1. Zr₂CS MAX phase (space group P6₃/mmc, No. 194): PBEsol unit cell volume 119.8 Å³, number of atoms in the cell 8